DFT results

DFT (r2SCAN) gives Ca2PtGa12 in P4/mmm an interband contribution to ε2 at 0.5 eV of 36, an interband contribution to ε2 at 0.75 eV of 38, an interband contribution to ε2 at 1 eV of 41, an interband contribution to ε2 at 1.25 eV of 29, an interband contribution to ε2 at 1.5 eV of 28 and an interband contribution to ε2 at 2 eV of 28.

DFT (r2SCAN) gives Pd2AuAl2 in P4/mbm an interband contribution to ε2 at 3 eV of 12 and an interband contribution to ε2 at 5 eV of 5.2.

DFT (r2SCAN) predicts that Ca2Au4Zn5 in Fmmm has an interband contribution to ε2 at 0.5 eV of 65, an interband contribution to ε2 at 0.75 eV of 47, an interband contribution to ε2 at 1 eV of 38, an interband contribution to ε2 at 1.25 eV of 28, an interband contribution to ε2 at 1.5 eV of 19 and an interband contribution to ε2 at 2 eV of 14.

DFT (r2SCAN) gives Hf3Al3C5 in P63/mmc an interband contribution to ε2 at 3 eV of 6.0 and an interband contribution to ε2 at 5 eV of 8.3.

DFT (r2SCAN) gives SrAgGa4 in Cmcm an interband contribution to ε2 at 3 eV of 11 and an interband contribution to ε2 at 5 eV of 3.9.

DFT (r2SCAN) gives YbAuIn2 in Cmcm an interband contribution to ε2 at 0.5 eV of 84, an interband contribution to ε2 at 0.75 eV of 46, an interband contribution to ε2 at 1 eV of 32, an interband contribution to ε2 at 1.25 eV of 32, an interband contribution to ε2 at 1.5 eV of 26 and an interband contribution to ε2 at 2 eV of 23.

DFT (r2SCAN) gives Chevrel-phase HgMo6S8 an interband contribution to ε2 at 0.5 eV of 25, an interband contribution to ε2 at 0.75 eV of 6.8, an interband contribution to ε2 at 1 eV of 5.3, an interband contribution to ε2 at 1.25 eV of 9.4, an interband contribution to ε2 at 1.5 eV of 9.7 and an interband contribution to ε2 at 2 eV of 17.

DFT (r2SCAN) gives Pd4CuZn3 in I4/mmm an interband contribution to ε2 at 3 eV of 9.2 and an interband contribution to ε2 at 5 eV of 6.3.

DFT (r2SCAN) predicts that NbCoCuAl in F-43m has an interband contribution to ε2 at 0.5 eV of 46, an interband contribution to ε2 at 0.75 eV of 29, an interband contribution to ε2 at 1 eV of 52, an interband contribution to ε2 at 1.25 eV of 49, an interband contribution to ε2 at 1.5 eV of 36 and an interband contribution to ε2 at 2 eV of 24.

DFT (r2SCAN) gives Ca2Cu3Ga5 in P-4m2 an interband contribution to ε2 at 3 eV of 13 and an interband contribution to ε2 at 5 eV of 5.8.

DFT (r2SCAN) gives La3YAl4 in P4/mmm an interband contribution to ε2 at 3 eV of 12 and an interband contribution to ε2 at 5 eV of 4.7.

DFT (r2SCAN) predicts that Y3WB7 in Cmcm has an interband contribution to ε2 at 0.5 eV of 55, an interband contribution to ε2 at 0.75 eV of 24, an interband contribution to ε2 at 1 eV of 22, an interband contribution to ε2 at 1.25 eV of 20, an interband contribution to ε2 at 1.5 eV of 16 and an interband contribution to ε2 at 2 eV of 13.